Computed values

1. Cu2C2N2SeS (space group Pm, no. 6), 3/3 superlattice: HSE me* 0.49 mₑ
2. Cs2AgBi (space group Cmcm, no. 63): r2SCAN shifted to the HSE06 gap + SOC long-wavelength refractive index 2.78, optical permittivity ε_opt 7.75, refractive index at 589 nm 3.73, long-wavelength refractive-index anisotropy 0.479, birefringence at 589 nm 1.426, direct absorption onset at α = 1 μm⁻¹ 1.62 eV
3. Ti8NiIrCo2 (space group I4/mmm): GGA-PBEsol (remark: doubtful) highest spin moment of any atom 0.323 μ_B
4. Ca2Pd4GaAs3 (space group P-4m2, no. 115): r²SCAN Pd 4d orbital occupancy per atom 9.3, occupied Pd 4d band centre relative to EF -3.51 eV, Ga 4s orbital occupancy per atom 1.3, occupied Ga 4s band centre relative to EF -6.44 eV, Ga 4p orbital occupancy per atom 2.2, As 4s orbital occupancy per atom 1.7
5. AlFeB2O6 (space group R-3, no. 148): HSE (remark: not the ground state) lowest zone-centre optic mode frequency (negative when imaginary) 247.2 cm⁻¹
6. BaMg2Se3 (space group Immm), (001) surface, ending in Mg over Se, from the bulk band edges: HSE E_vac − E_VBM 5.33 eV
7. Sr18Co12O35 (space group P1, no. 1): r²SCAN shear modulus μ 39 GPa, Young's modulus 104 GPa
8. YB2 (10-11) on top of PbSe (100): r2SCAN+rVV10 (remark: this method failed a lab check: work of separation) ideal work of separation 1.45 J/m²
9. Ca2AsCl (space group C2/c, no. 15): r2SCAN + SOC valence-band spin splitting Δv 0.00 meV, k-linear spin-splitting coefficient of the valence band 0.00 eV Å, SOC-induced conduction-band spin splitting 0.00 meV, CB spin-splitting coefficient α 0.00 eV Å
10. La2PbAt2 (space group P-3m1, no. 164): r2SCAN+rVV10 enthalpy of formation -1.23 eV/atom
11. hexagonal InGaO3 (space group P63/mmc, no. 194), ε_biax = +1.6% in the (11-20) plane: DFT-LDA calculated band-gap energy 1.34 eV [experimental value: unstrained InGaO3 (β-Ga2O3 type, C2/m): band gap = 3.3 eV (approximate)]
12. HfGeO4 (space group Cmmm), (010) surface, 9.9 Å film: r²SCAN conduction band minimum below the vacuum level 5.81 eV
13. Cs2K2ZnSb2 (space group R-3m): r2SCAN+rVV10 shifted to the HSE06 gap long-wavelength refractive index 2.35, optical permittivity ε_opt 5.52, refractive index at 589 nm 3.03, long-wavelength refractive-index anisotropy 0.551, birefringence at 589 nm 1.199, direct absorption onset at α = 1 μm⁻¹ 2.04 eV
14. LiTl(CO3)2 (space group R-3, no. 148): r²SCAN shortest C–O distance 1.29 Å, shortest Li–O distance 2.13 Å, shortest Tl–O distance 2.28 Å
15. Hf4ZrPd (space group P4/mmm, no. 123): r²SCAN R(450 nm) 51 %, R(550 nm) 55 %, R(633 nm) 58 %, R(650 nm) 59 %
16. NiRhIr2 (space group Pmm2, no. 25): r²SCAN Vzz at the Ni nucleus -2.60 ×10²¹ V/m², electric field gradient asymmetry η at the nickel nucleus 0.64, Ni NQCC (absolute value) 10.2 MHz, position of the highest-frequency peak in the nickel NQR spectrum 5.42 MHz, Vzz at the Rh nucleus -1.04 ×10²¹ V/m²
17. CaSnSi4O10 (space group P4/ncc, no. 130): r²SCAN atomic volume 13.7 A^3/atom
18. Nb2V3Ir (space group P63/mmc, no. 194): r²SCAN perceptual lightness L* 83, redness (a*) -2, b* 3, CIELAB chroma C* 4
19. SmIrIn (space group P-62m, no. 189): r²SCAN enthalpy of formation -0.79 eV/atom
20. Sr2Ag4Zn5 (space group Fmmm): r²SCAN ε′(633 nm) -10, imaginary permittivity ε″ at 633 nm 13
21. Cu3VSe2S2 (space group Cmm2, no. 35): r²SCAN ΔE for loss of solid elemental Se 0.74 eV per Se atom, relative mass loss Δm/m0 for the first Se removal step 27.3 %
22. PdRh2S4 (space group Fd-3m, no. 227): r²SCAN mean Bader effective charge QB of Pd 0.33 e, mean Bader effective charge QB of Rh 0.59 e, mean Bader effective charge QB of S -0.38 e
23. Y3Au2Ga (space group P4/mmm, no. 123), neutral Y_i center, cell size N_atoms = 24: r2SCAN+SOC density of states within about 0.4 eV of the Fermi energy 0.546 states/eV per atom
24. Y2Pd6Sn (space group P-3m1): r²SCAN calculated band gap with SOC 0.00 eV